Compound, Space group, Functional, Conventional cell volume (Z = 4) [Å³], Volume per atom [Å³]
monoclinic BBiCaO4, No. 12, DFT (PBEsol), 366.6, 13.09